We ran DFT-r2SCAN on intermetallic V$_2$Ga$_5$ (P4/mbm, #127) and found that its real part of the dielectric constant at a wavelength of 633 nm is 4.7 and its imaginary permittivity ε″ at 633 nm is 29.
When intermetallic MgY$_2$Ag (P4/mmm, #123) is calculated with WC, the electronic DOS in a window of about ±0.2 eV centered on the Fermi energy is 1.093 states/eV per atom and the mean carrier speed at the Fermi energy is 2.424 10⁵ m/s.
We ran DFT-HSE06 on InAl2Ga2PAs4 (Cm) and found that its crystal density is 4.529 g/cc, its nearest-neighbor distance averaged over all atoms is 2.444 Å, its cell length a is 13.43 Å, its b-axis length is 4.044 Å, its lattice parameter c is 9.920 Å and its β (conventional cell) is 119.6 degrees.
When ZrRh$_6$Si$_4$ (zirconium rhodium silicide) (P-6m2, #187) is calculated with DFT-r2SCAN (remark: metallic, and in good metals electrons carry most of the heat), the B/G ratio is 2.43, the longitudinal elastic wave velocity (v$_l$) is 6.43 km/s, the transverse sound velocity is 3.31 km/s, the Debye velocity is 3.71 km/s, the θ$_{Debye}$ is 458 K and the amorphous limit of the lattice thermal conductivity is 1.2 W/m·K.